formula	theory	interfacial distance [angstrom]
Sb(0001) on YF3(111) (β-YF3 structure)	r²SCAN+rVV10	2.29
Bi2O3 (−101) with a Co (0001) overlayer	r²SCAN+rVV10	2.15
Au(001) on ZnO(11−20) (wurtzite structure)	r²SCAN+rVV10	2.04
CaWO4 (112) with a Pd (111) overlayer	r²SCAN+rVV10	1.61